Calculated properties

Formula, Space group, System, Functional, Remark, Result
NaCdP, P63/mmc, -, GAM, -, bulk modulus K 29 GPa
MgBeGeO₄, No. 62, -, HSE06, -, calculated Eg^dir 6.18 eV; calculated Eg (with SOC) 6.18 eV; ρ_calc 4.39 g/cm^3; decomposition energy (negative if stable) 21 meV per atom
pliniusite (calcium fluorovanadate), -, -, r²SCAN, has imaginary modes, largest imaginary phonon frequency -22 1/cm; frequency of the highest phonon mode 944 1/cm
Rb2LiRuCl6, P-3m1, -, r2SCAN+rVV10, -, "m*_DOS (electrons) 9.8 m_e; effective DOS Nc (T = 300 K) 7.6e+20 per cm³; energy difference from the first conduction band to the next with the same spin 1.27 eV; mh 6.2 m_e; m*_DOS,h 5.5 m_e; effective valence band density of states (300 K) 3.3e+20 per cm³"
bismuth copper oxide BiCu₃O₆, No. 65, -, r²SCAN, -, elastic tensor component C11 324 GPa; elastic tensor component C12 132 GPa; elastic tensor component C13 120 GPa; elastic tensor component C22 302 GPa; elastic tensor component C23 109 GPa; elastic tensor component C33 188 GPa
barium lutetium oxide Ba₃Lu₂O₆, No. 139, -, G0W0 with spin-orbit coupling, -, calculated band gap 4.11 eV
Ti-Co-Ga compound Ti₃Co₂Ga₃, No. 189, -, PBEsol+DMFT at 600 K with a fixed double counting, -, "percentage of magnetic-ion-derived states at the poorer edge of the DMFT gap Eg, reported as 0 if Eg is zero or set by a wide band 0.00 %"
Mn-Pd-Cu-Ga compound MnPdCuGa, No. 216, -, r2SCAN + SOC, -, mL(Mn) with spins along the a direction 0.005 μB; mL(Pd) with spins along the a direction 0.010 μB; mL(Cu) with spins along the a direction 0.004 μB
gallium aluminum antimonide Ga₂AlSb₃, No. 119, "Sb-site vacancy, site 2c at 0 0.5 0.25", r2SCAN+rVV10 with HSE06 band edges, further charges may be stable, "spectral width of the emission at room temperature (h⁺ capture, initial q = -3) 0.30 eV"
Ni-Cu-Ga compound NiCu₃Ga, No. 63, -, r²SCAN, -, (ρλ)_max (worst transport axis) 11.9 ×10⁻¹⁶ Ω m²
strontium gallium oxide Sr₄Ga₂O₇, No. 14, -, r²SCAN, -, distance between the nearest gallium and oxygen atoms 1.80 Å; distance between the nearest strontium and oxygen atoms 2.44 Å
Eu-Y-Tl compound EuYTl₂, No. 123, -, r²SCAN, -, Bader partial charge averaged over Eu sites 1.18 e; Bader partial charge averaged over Y sites 1.51 e; Bader partial charge averaged over Tl sites -1.35 e
Pa-Ni-Sn compound PaNiSn, No. 216, -, r²SCAN, -, bulk modulus K 114 GPa
Y₂OS₂, No. 14, "H interstitial, in the growth that favours it most", r2SCAN with HSE06 band edges, -, formation energy (EF = Eg/2) 1.74 eV
Sr5CaAg2, Immm, -, r²SCAN, -, optical absorption per unit volume of a small spherical particle in water between 400 and 700 nm 67 μm²/μm³; optical absorption per unit volume of a small spherical particle in water between 700 and 1350 nm 6.6 μm²/μm³
Sc-Ag-In compound Sc₅Ag₄In, No. 123, -, r²SCAN, -, bulk modulus K 86 GPa